Computed values

Rh3Hf3Si2Ge (space group P-6, No. 174) was studied in PET-MAD-S 1.6 (machine-learned potential), where its volume of the unit cell (Z = 1) equals 141.7 Å³. Ga4Se3S (space group Cm, No. 8) was studied in MACE-MPA-0+D3(BJ) (machine-learned potential), where its volume of the conventional unit cell equals 382.2 Å³ and its number of formula units Z equals 2. Within r2SCAN, GaCoNb4 (space group Pm, No. 6) is found to have a volume of the unit cell of 484.2 Å³ and a number of atoms in the cell of 30. Within r2SCAN, Nb5Sr2O9 (space group P4/mmm, No. 123) is found to have a unit-cell volume of 207.4 Å³, a number of formula units Z of 1 and a volume per atom of 12.96 Å³. Within r2SCAN, Hg9ZnMg2S6Te6 (space group Cm, No. 8) is found to have a unit cell volume (Z = 2) of 1424 Å³. SnAl5 (space group Cmmm, No. 65) was studied in SG4, where its volume of the unit cell (12 atoms) equals 215.2 Å³. Zr5CN4 (space group R-3m) was studied in r2SCAN, where its unit-cell volume (hexagonal axes) equals 368.1 Å³ and its number of formula units Z equals 3. alpha-quartz SiO2 (space group P3121) was studied in PET-MAD-S 1.6 (machine-learned potential), where its unit-cell volume equals 113.8 Å³, its number of formula units Z equals 3 and its volume per atom equals 12.64 Å³. InAgCa2 (space group P4/mmm, No. 123) was studied in HSE06, where its volume of the unit cell equals 110.3 Å³, its number of formula units Z equals 1 and its volume per atom equals 27.56 Å³. Within PET-OMat-S (machine-learned potential), NiPtGe2 (space group Pm, No. 6) is found to have a conventional cell volume (16 atoms) of 245.1 Å³ and a volume per atom of 15.32 Å³. Within PET-MAD-S 1.6 (machine-learned potential), SnNaF2Cl (space group P21/m, No. 11) is found to have a unit cell volume of 191.7 Å³, a number of formula units Z of 2 and a volume per atom of 19.17 Å³. Within PBE, Nb2Ti2ZrN5 (space group R3m, No. 160) is found to have a unit cell volume (hexagonal axes) of 317.1 Å³ and a number of formula units Z of 3.